r2SCAN gives Pd₁₃Te₂ in C2/m a cell volume V of 473.4 Å³ and a number of atoms in the cell of 30.
r2SCAN gives LiAgCu4Ga2S8 in Amm2 a cell volume V (Z = 2) of 604.2 Å³ and a volume per atom of 18.88 Å³.
r2SCAN+rVV10+SOC gives MgIr₂Si₂ in Pmmn a cell volume V (10 atoms) of 151.6 Å³ and a volume per atom of 15.16 Å³.
PET-OMat-S (machine-learned potential) predicts that AlBAs2 in P-4m2 has a cell volume V (4 atoms) of 74.30 Å³ and a volume per atom of 18.58 Å³.
PBEsol predicts that alpha-Sn has a cell volume V (8 atoms) of 279.4 Å³.
PBEsol predicts that TiV₃Co₄Si₄ in Pm has a cell volume V (Z = 1) of 142.8 Å³.
r2SCAN+U+rVV10 predicts that CoSbF₆ in P1̄ has a cell volume V (64 atoms) of 878.7 Å³.
r2SCAN gives Ba2CuS3 in Immm a cell volume V of 323.3 Å³ and a number of formula units Z of 2.